formula & space group & theory & remark & bulk over shear modulus & longitudinal sound speed [km/s] & transverse sound speed [km/s] & mean sound speed [km/s] & Debye temperature [K] & minimum lattice thermal conductivity [W/(m K)] \\
\hline
V14WAl & Cmmm & DFT-r2SCAN & metallic, and in good metals electrons carry most of the heat & 2.72 & 5.67 & 2.82 & 3.16 & 393 & 1.1 \\
tetragonal Ti5B2Te & I4/mcm & DFT-r2SCAN & metallic, and in good metals electrons carry most of the heat & 1.70 & 6.81 & 3.91 & 4.35 & 532 & 1.4 \\
trigonal PdFeSbO6 & P-31c & r2SCAN+U & - & 2.01 & 6.99 & 3.82 & 4.26 & 573 & 1.7 \\
β-silver orthomolybdate & - & DFT-r2SCAN & - & 7.52 & 4.00 & 1.35 & 1.53 & 188 & 0.63 \\